Compound; Space group; Theory; Result
Cr2Pd9Sb; P4/mmm; r²SCAN; absolute value of the spin moment μS at the Cr site (SOC included) 3.43 μ_B
AlRu₂Nb; P4/mmm; rSCAN; calculated VBM–CBM gap 0.00 eV